Computed values

When O8 Pb1 Sr1 U2 (R-3m) is calculated with r2SCAN+rVV10, the total spin moment is 0.00 μB/formula unit.
We ran optB88-vdW on Pt2NiGa (P4/mmm) and found that its net magnetic moment per formula unit is 0.63 μB.
When C1 Dy2 N2 O2 (P-3m1) is calculated with HSE06 (remark: other calculations of this phase find no net moment), the total magnetic moment per formula unit is 10.00 μB.
We ran r2SCAN+U on Mg5 O8 V3 (P2) and found that its total spin moment is 0.00 μB per formula unit.
We ran PBEsol on Co3 Mo2 Rh3 (Pm) (remark: other calculations of this phase find no net moment) and found that its total magnetic moment is 1.44 μB per formula unit.
We ran PBE on Nb2VAu (Ama2) and found that its magnetic moment is 1.11 μB per formula unit.
We ran r2SCAN on Ba1 Nb1 O6 Sb1 (P312) and found that its magnetic moment is 0.00 μB per formula unit.
We ran LDA on B3 C1 Fe1 Mn3 (Pm) (remark: another spin order may be lower) and found that its total spin moment is 6.53 μB per formula unit.